| compound | symmetry | functional | Hf 5d projected DOS at the Fermi level (states/eV per Hf atom) | Ni 3d projected DOS at the Fermi level (states/eV per Ni atom) | Ru 4d projected DOS at the Fermi level (states/eV per Ru atom) | Zn 3d projected DOS at the Fermi level (states/eV per Zn atom) |
|---|---|---|---|---|---|---|
| HfNiRuZn | Pmmm | DFT-r2SCAN | 0.20 | 0.12 | 0.12 | 0.009 |